CdPd₃ (I4/mmm, tetragonal)
functional: DFT (r2SCAN)
energy above hull: 0.0 meV/atom
cohesive energy: 3.64 eV/atom
states at Fermi level: 0.54 per eV per atom
unenhanced Sommerfeld coefficient: 5.12 mJ/(mol K²)
density: 11.29 g/cm³

AsC₃Zr₄ (P6₃/mmc, hexagonal)
functional: DFT (r2SCAN)
energy above hull: 2 meV/atom
cohesive energy: 7.14 eV/atom
states at Fermi level: 0.23 per eV per atom
unenhanced Sommerfeld coefficient: 4.40 mJ/(mol K²)
density: 6.70 g/cm³

O₁₂Sr₃Ta₄ (Im3̄, cubic)
functional: DFT (r2SCAN)
energy above hull: 26 meV/atom
cohesive energy: 6.98 eV/atom
states at Fermi level: 0.18 per eV per atom
unenhanced Sommerfeld coefficient: 8.2 mJ/(mol K²)
density: 7.68 g/cm³
formation energy with spin-orbit coupling: -3.223 eV/atom

Br₆I₃Na₂ (C2/c, monoclinic)
functional: r2SCAN+rVV10
energy above hull: 48 meV/atom
cohesive energy: 2.06 eV/atom
states at Fermi level: 0.33 per eV per atom
unenhanced Sommerfeld coefficient: 8.5 mJ/(mol K²)
density: 3.99 g/cm³
formation energy with spin-orbit coupling: -0.656 eV/atom

Hf₃NbRu₂ (P4/mmm, tetragonal)
functional: DFT (r2SCAN)
energy above hull: 39 meV/atom
cohesive energy: 6.89 eV/atom
states at Fermi level: 0.63 per eV per atom
unenhanced Sommerfeld coefficient: 8.88 mJ/(mol K²)
density: 12.86 g/cm³
formation energy with spin-orbit coupling: -0.545 eV/atom

S₈SrTa₄ (P1̄, triclinic)
functional: r2SCAN+rVV10
energy above hull: 31 meV/atom
cohesive energy: 6.06 eV/atom
states at Fermi level: 0.37 per eV per atom
unenhanced Sommerfeld coefficient: 11.2 mJ/(mol K²)
density: 6.79 g/cm³
formation energy with spin-orbit coupling: -1.444 eV/atom

O₂₄SrW₈ (I4̄2m, tetragonal)
functional: r2SCAN+U
energy above hull: 17 meV/atom
states at Fermi level: 0.15 per eV per atom
unenhanced Sommerfeld coefficient: 11.9 mJ/(mol K²)
density: 7.19 g/cm³
states at Fermi level with spin-orbit coupling: 0.14 per eV per atom

PdTi₂W (P4/mmm, tetragonal)
functional: DFT (r2SCAN)
energy above hull: 66 meV/atom
cohesive energy: 5.65 eV/atom
states at Fermi level: 0.61 per eV per atom
unenhanced Sommerfeld coefficient: 5.80 mJ/(mol K²)
density: 10.31 g/cm³
formation energy with spin-orbit coupling: -0.275 eV/atom

orthorhombic Cu₄S₄Sn
functional: DFT (r2SCAN)
energy above hull: 55 meV/atom
cohesive energy: 3.74 eV/atom
states at Fermi level: 0.006 per eV per atom
unenhanced Sommerfeld coefficient: 0.126 mJ/(mol K²)
density: 5.06 g/cm³
formation energy with spin-orbit coupling: -0.330 eV/atom
observed: density = 4.86 g/cm³ (β, orthorhombic, from X-rays), formation enthalpy = -327.7 kJ/mol, or -0.3774 eV/atom (298 K, EMF)

CaMg₄Y₅ (P4/mmm, tetragonal)
functional: DFT (r2SCAN)
energy above hull: 30 meV/atom
cohesive energy: 3.01 eV/atom
states at Fermi level: 0.90 per eV per atom
unenhanced Sommerfeld coefficient: 21.3 mJ/(mol K²)
density: 3.25 g/cm³

Cs2AgSe6 (P-1)
functional: r2SCAN+rVV10
energy above hull: 41 meV/atom
cohesive energy: 2.89 eV/atom
states at Fermi level: 0.21 per eV per atom
unenhanced Sommerfeld coefficient: 4.50 mJ/(mol K²)
density: 4.74 g/cm³

HfRu₂Sc (P4/mmm, tetragonal)
functional: DFT (r2SCAN)
energy above hull: 0.0 meV/atom
cohesive energy: 6.51 eV/atom
states at Fermi level: 0.40 per eV per atom
unenhanced Sommerfeld coefficient: 3.76 mJ/(mol K²)
density: 10.7 g/cm³
formation energy with spin-orbit coupling: -0.763 eV/atom

AlNbTi (Pnma, orthorhombic)
functional: DFT (r2SCAN)
energy above hull: 64 meV/atom
cohesive energy: 5.22 eV/atom
states at Fermi level: 0.76 per eV per atom
unenhanced Sommerfeld coefficient: 5.40 mJ/(mol K²)
density: 5.49 g/cm³

GaPdRhZn (P4mm, tetragonal)
functional: DFT (r2SCAN)
energy above hull: 37 meV/atom
cohesive energy: 4.10 eV/atom
states at Fermi level: 0.30 per eV per atom
unenhanced Sommerfeld coefficient: 2.88 mJ/(mol K²)
density: 10.4 g/cm³

Pt₂Yb (Fd3̄m, cubic)
functional: DFT (r2SCAN)
energy above hull: 0.0 meV/atom
cohesive energy: 5.59 eV/atom
states at Fermi level: 1.18 per eV per atom
unenhanced Sommerfeld coefficient: 8.34 mJ/(mol K²)
density: 16.93 g/cm³
formation energy with spin-orbit coupling: -1.127 eV/atom

CuLaSb (P6₃/mmc, hexagonal)
functional: DFT (r2SCAN)
energy above hull: 93 meV/atom
cohesive energy: 4.39 eV/atom
states at Fermi level: 0.10 per eV per atom
unenhanced Sommerfeld coefficient: 0.66 mJ/(mol K²)
density: 7.22 g/cm³
formation energy with spin-orbit coupling: -0.931 eV/atom

FeNbSi₂Y₂ (P4̄m2, tetragonal)
functional: DFT (r2SCAN)
energy above hull: 76 meV/atom
cohesive energy: 5.38 eV/atom
states at Fermi level: 0.60 per eV per atom
unenhanced Sommerfeld coefficient: 8.52 mJ/(mol K²)
density: 5.38 g/cm³

GePdSc₂ (P2₁/m, monoclinic)
functional: DFT (r2SCAN)
energy above hull: 14 meV/atom
cohesive energy: 4.93 eV/atom
states at Fermi level: 0.17 per eV per atom
unenhanced Sommerfeld coefficient: 1.60 mJ/(mol K²)
density: 5.83 g/cm³

CaAg4Si2 (Cmmm)
functional: DFT (r2SCAN)
energy above hull: 31 meV/atom
cohesive energy: 3.46 eV/atom
states at Fermi level: 0.31 per eV per atom
unenhanced Sommerfeld coefficient: 5.11 mJ/(mol K²)
density: 6.75 g/cm³

AgCa₂Cu₄Ge₃ (P4̄m2, tetragonal)
functional: DFT (r2SCAN)
energy above hull: 52 meV/atom
cohesive energy: 3.74 eV/atom
states at Fermi level: 0.36 per eV per atom
unenhanced Sommerfeld coefficient: 8.6 mJ/(mol K²)
density: 6.23 g/cm³

AlHf₆Sn (P4/mmm, tetragonal)
functional: DFT (r2SCAN)
energy above hull: 38 meV/atom
cohesive energy: 5.88 eV/atom
states at Fermi level: 0.75 per eV per atom
unenhanced Sommerfeld coefficient: 14.24 mJ/(mol K²)
density: 12.12 g/cm³
formation energy with spin-orbit coupling: -0.248 eV/atom

AsMn₅ (Cmmm, orthorhombic)
functional: DFT (r2SCAN)
energy above hull: 80 meV/atom
cohesive energy: 3.27 eV/atom
states at Fermi level: 0.55 per eV per atom
unenhanced Sommerfeld coefficient: 7.80 mJ/(mol K²)
density: 6.73 g/cm³

Al₂CMn₂Y (P4/mmm, tetragonal)
functional: DFT (r2SCAN)
energy above hull: 101 meV/atom
cohesive energy: 4.52 eV/atom
states at Fermi level: 0.36 per eV per atom
unenhanced Sommerfeld coefficient: 5.16 mJ/(mol K²)
density: 4.81 g/cm³

Ru₆Si₅Ti (Cmmm, orthorhombic)
functional: DFT (r2SCAN)
energy above hull: 19 meV/atom
cohesive energy: 6.23 eV/atom
states at Fermi level: 0.10 per eV per atom
unenhanced Sommerfeld coefficient: 2.8 mJ/(mol K²)
density: 8.71 g/cm³

Cu₃LaY (Cmcm, orthorhombic)
functional: DFT (r2SCAN)
energy above hull: 13 meV/atom
cohesive energy: 4.15 eV/atom
states at Fermi level: 0.70 per eV per atom
unenhanced Sommerfeld coefficient: 8.30 mJ/(mol K²)
density: 6.60 g/cm³

Sr3InO (P63/mmc)
functional: r2SCAN+rVV10
energy above hull: 21 meV/atom
cohesive energy: 3.74 eV/atom
states at Fermi level: 0.41 per eV per atom
unenhanced Sommerfeld coefficient: 4.80 mJ/(mol K²)
density: 4.56 g/cm³

La₃Pd₄Pt₂Si₆ (P4mm, tetragonal)
functional: DFT (r2SCAN)
energy above hull: 9 meV/atom
cohesive energy: 5.55 eV/atom
states at Fermi level: 0.49 per eV per atom
unenhanced Sommerfeld coefficient: 17.4 mJ/(mol K²)
density: 8.46 g/cm³
formation energy with spin-orbit coupling: -1.046 eV/atom

Fe₂MgPd₉ (P4/mmm, tetragonal)
functional: DFT (r2SCAN)
energy above hull: 6 meV/atom
cohesive energy: 4.25 eV/atom
states at Fermi level: 0.69 per eV per atom
unenhanced Sommerfeld coefficient: 19.4 mJ/(mol K²)
density: 10.34 g/cm³

NiSe₂TeY₄ (P2/m, monoclinic)
functional: r2SCAN+rVV10
energy above hull: 97 meV/atom
cohesive energy: 5.23 eV/atom
states at Fermi level: 0.59 per eV per atom
unenhanced Sommerfeld coefficient: 11.12 mJ/(mol K²)
density: 5.84 g/cm³
formation energy with spin-orbit coupling: -1.454 eV/atom

MnRu₂V₃ (P4/mmm, tetragonal)
functional: DFT (r2SCAN)
energy above hull: 48 meV/atom
cohesive energy: 5.25 eV/atom
states at Fermi level: 0.85 per eV per atom
unenhanced Sommerfeld coefficient: 12.06 mJ/(mol K²)
density: 8.54 g/cm³

Mg₉Sn₅ (R3̄, rhombohedral)
functional: DFT (r2SCAN)
energy above hull: 42 meV/atom
cohesive energy: 2.47 eV/atom
states at Fermi level: 0.005 per eV per atom
unenhanced Sommerfeld coefficient: 0.15 mJ/(mol K²)
density: 4.01 g/cm³
formation energy with spin-orbit coupling: -0.210 eV/atom

ScSe₈Zr₄ (R3̄m, rhombohedral)
functional: DFT (r2SCAN)
energy above hull: 2 meV/atom
cohesive energy: 5.27 eV/atom
states at Fermi level: 0.38 per eV per atom
unenhanced Sommerfeld coefficient: 11.7 mJ/(mol K²)
density: 5.51 g/cm³